Calculated properties

MgO (Fm-3m); revTPSS; unit cell volume: 75.54 Å³; number of formula units Z: 4
Cs<sub>3</sub>RbPt<sub>2</sub>Cl<sub>12</sub> (P-4m2, tetragonal); MACE-MPA-0 (machine-learned potential); volume of the unit cell: 598.8 Å³; number of formula units Z: 1; volume per atom: 33.26 Å³
NaBaScWO<sub>6</sub> (F-43m, cubic); HSE; volume of the conventional unit cell (Z = 4): 521.3 Å³
rock-salt InSb (Fm-3m); r²SCAN; unit-cell volume: 225.7 Å³; number of formula units Z: 4; volume per atom: 28.22 Å³
Ta<sub>2</sub>Ti<sub>3</sub>Mn (R-3m, rhombohedral); HSEsol; unit cell volume (hexagonal axes): 279.7 Å³; number of atoms in the cell: 18
CrMnSe<sub>2</sub> (P4/mmm, tetragonal); GGA-PBE; unit cell volume (Z = 1): 77.13 Å³
Ga<sub>3</sub>AsSe<sub>3</sub>Te<sub>3</sub> (R3m, rhombohedral); rVV10; unit cell volume (hexagonal axes): 773.6 Å³; number of atoms in the cell: 30
wurtzite cadmium(II) selenide; WC; volume of the conventional unit cell (Z = 2): 112.4 Å³; volume per atom: 28.10 Å³
Ag2GeS3 (Cc); HSE; cell volume V: 542.4 Å³; number of atoms in the cell: 24
calcium diiodide (P-3m1, trigonal); HSE06+D3; volume of the conventional unit cell: 114.3 Å³; number of formula units Z: 1; volume per atom: 38.09 Å³
YAuSn (P6<sub>3</sub>mc, hexagonal); GGA-PBE; unit-cell volume (Z = 2): 143.5 Å³
La<sub>3</sub>ScAs<sub>4</sub> (R-3m, rhombohedral); r2SCAN+rVV10; cell volume V (hexagonal axes): 1296 Å³; number of formula units Z: 6
Mg<sub>4</sub>Pd<sub>5</sub>Al (P4/mmm, tetragonal); r²SCAN; unit cell volume (10 atoms): 154.2 Å³
IrRu3 (Pm-3m); PBE+D3(BJ); unit-cell volume (Z = 1): 54.59 Å³; volume per atom: 13.65 Å³
Ag<sub>2</sub>HgSiSe<sub>4</sub> (Pmn2<sub>1</sub>, orthorhombic); r²SCAN; unit-cell volume (Z = 2): 413.0 Å³; volume per atom: 25.81 Å³
cubic SrVO<sub>3</sub>; r2SCAN+rVV10; conventional cell volume: 56.21 Å³; number of formula units Z: 1; volume per atom: 11.24 Å³
In<sub>4</sub>AlGaP<sub>2</sub>As<sub>4</sub> (Cm, monoclinic); SevenNet-l3i5+D3(BJ) (machine-learned potential); volume of the unit cell: 615.6 Å³; number of atoms in the cell: 24
Zr<sub>3</sub>NbO<sub>8</sub> (R-3m, rhombohedral); revPBE; unit cell volume (hexagonal axes): 403.5 Å³; number of formula units Z: 3
Y<sub>12</sub>Co<sub>6</sub>Ge (Im-3, cubic); r²SCAN; cell volume V (38 atoms): 901.0 Å³
delafossite CoPdO2 (R-3m); RPBE; unit cell volume (hexagonal axes): 130.2 Å³; number of formula units Z: 3; volume per atom: 10.85 Å³
BaCuZnAl (R3m); SevenNet-0 (machine-learned potential); unit cell volume (hexagonal axes): 292.9 Å³; number of formula units Z: 3; volume per atom: 24.41 Å³
Mn2Ga2Ge (C2/m); r²SCAN; cell volume V (10 atoms): 157.5 Å³
ZrSnS4 (P3m1); rev-vdW-DF2; cell volume V: 274.7 Å³; number of atoms in the cell: 12
CaPbTe<sub>2</sub> (I4<sub>1</sub>/amd, tetragonal); r²SCAN; unit-cell volume: 542.1 Å³; number of atoms in the cell: 16; volume per atom: 33.88 Å³